RuLaBa₂O₆ in R3̄, no. 148
functional: r²SCAN
rms displacement along one axis at 298 K (Ba): 0.099 Å
rms displacement along one axis at 298 K (La): 0.070 Å
rms displacement along one axis at 298 K (Ru): 0.058 Å
rms displacement along one axis at 298 K (O): 0.114 Å

Cr₂CaSrO₈ in I4̄m2, no. 119
functional: r²SCAN
rms displacement along one axis at 298 K (Sr): 0.093 Å
rms displacement along one axis at 298 K (Ca): 0.103 Å
rms displacement along one axis at 298 K (Cr): 0.092 Å
rms displacement along one axis at 298 K (O): 0.128 Å

calcium plumbate in Pbam, no. 55
functional: r²SCAN
rms displacement along one axis at 298 K (Ca): 0.079 Å
rms displacement along one axis at 298 K (Pb): 0.065 Å
rms displacement along one axis at 298 K (O): 0.083 Å

BaSb₂B₂O₇ in R32, no. 155
functional: r²SCAN
rms displacement along one axis at 298 K (Ba): 0.108 Å
rms displacement along one axis at 298 K (Sb): 0.084 Å
rms displacement along one axis at 298 K (B): 0.084 Å
rms displacement along one axis at 298 K (O): 0.112 Å

ZrAgRbSeS₂ in P2₁/m, no. 11
functional: r²SCAN+rVV10
rms displacement along one axis at 298 K (Rb): 0.141 Å
rms displacement along one axis at 298 K (Ag): 0.131 Å
rms displacement along one axis at 298 K (Zr): 0.095 Å
rms displacement along one axis at 298 K (Se): 0.111 Å
rms displacement along one axis at 298 K (S): 0.096 Å

NiMgO₂ in I4₁/amd, no. 141
functional: r²SCAN+U
rms displacement along one axis at 298 K (Mg): 0.064 Å
rms displacement along one axis at 298 K (Ni): 0.058 Å
rms displacement along one axis at 298 K (O): 0.064 Å

C49 TiSi2 in Cmcm
functional: r²SCAN
rms displacement along one axis at 298 K (Ti): 0.056 Å
rms displacement along one axis at 298 K (Si): 0.067 Å

YNi5 in P6/mmm
functional: r²SCAN
rms displacement along one axis at 298 K (Y): 0.080 Å
rms displacement along one axis at 298 K (Ni): 0.073 Å

IrNi₅ in P6̄2m, no. 189
functional: r²SCAN
rms displacement along one axis at 298 K (Ni): 0.069 Å
rms displacement along one axis at 298 K (Ir): 0.058 Å

CaRh2P2 in I4/mmm
functional: r²SCAN
rms displacement along one axis at 298 K (Ca): 0.077 Å
rms displacement along one axis at 298 K (Rh): 0.069 Å
rms displacement along one axis at 298 K (P): 0.068 Å